First-principles data

r2SCAN+rVV10 run on NiAuBi4 (space group C2/c) finished: interband contribution to ε2 at 0.5 eV = 107, interband contribution to ε2 at 0.75 eV = 66, interband contribution to ε2 at 1 eV = 53, interband contribution to ε2 at 1.25 eV = 46, interband contribution to ε2 at 1.5 eV = 36, interband contribution to ε2 at 2 eV = 27
r2SCAN meta-GGA run on ZrTaAlC (space group P-3m1, trigonal) finished: interband contribution to ε2 at 0.5 eV = 52, interband contribution to ε2 at 0.75 eV = 36, interband contribution to ε2 at 1 eV = 27, interband contribution to ε2 at 1.25 eV = 24, interband contribution to ε2 at 1.5 eV = 21, interband contribution to ε2 at 2 eV = 14
r2SCAN meta-GGA run on InMo6S8 Chevrel phase finished: interband contribution to ε2 at 0.5 eV = 20, interband contribution to ε2 at 0.75 eV = 24, interband contribution to ε2 at 1 eV = 13, interband contribution to ε2 at 1.25 eV = 7.9, interband contribution to ε2 at 1.5 eV = 7.4, interband contribution to ε2 at 2 eV = 12
r2SCAN meta-GGA run on BaSrAu4 (space group Immm, orthorhombic) finished: interband contribution to ε2 at 0.5 eV = 37, interband contribution to ε2 at 0.75 eV = 17, interband contribution to ε2 at 1 eV = 8.7, interband contribution to ε2 at 1.25 eV = 6.0, interband contribution to ε2 at 1.5 eV = 8.5, interband contribution to ε2 at 2 eV = 14
r2SCAN meta-GGA run on Ca2Zn6Sn (space group P-3m1, trigonal) finished: interband contribution to ε2 at 3 eV = 12, interband contribution to ε2 at 5 eV = 4.2
r2SCAN meta-GGA run on YPd4CuGa2 (space group R-3m) finished: interband contribution to ε2 at 0.5 eV = 79, interband contribution to ε2 at 0.75 eV = 38, interband contribution to ε2 at 1 eV = 25, interband contribution to ε2 at 1.25 eV = 20, interband contribution to ε2 at 1.5 eV = 17, interband contribution to ε2 at 2 eV = 10
r2SCAN meta-GGA run on rock-salt ThC (space group Fm-3m) finished: interband contribution to ε2 at 0.5 eV = 15, interband contribution to ε2 at 0.75 eV = 19, interband contribution to ε2 at 1 eV = 21, interband contribution to ε2 at 1.25 eV = 19, interband contribution to ε2 at 1.5 eV = 16, interband contribution to ε2 at 2 eV = 11
r2SCAN meta-GGA run on MgNi3Ga2 (space group P63/mmc, hexagonal) finished: interband contribution to ε2 at 0.5 eV = 44, interband contribution to ε2 at 0.75 eV = 34, interband contribution to ε2 at 1 eV = 23, interband contribution to ε2 at 1.25 eV = 24, interband contribution to ε2 at 1.5 eV = 25, interband contribution to ε2 at 2 eV = 13